First-principles data

With r2SCAN+U, we obtain for monoclinic Al1 Na2 Ni1 O4 in No. 10 a formation energy from the elements of -2.1 eV atom⁻¹. With HSE06, we obtain for orthorhombic Mo5 Nb2 W1 in No. 71 a formation energy from the elements of -0.1 eV atom⁻¹. Calculations on hexagonal Mg3 O5 Te1 in No. 186 with r2SCAN+rVV10 yield a formation energy from the elements of -2.1 eV atom⁻¹. Calculations on Sc6PtSe2 in P-62m with HSE06 (remark: doubtful: it includes the strain energy of another functional's geometry) yield a formation energy from the elements of -1.1 eV atom⁻¹.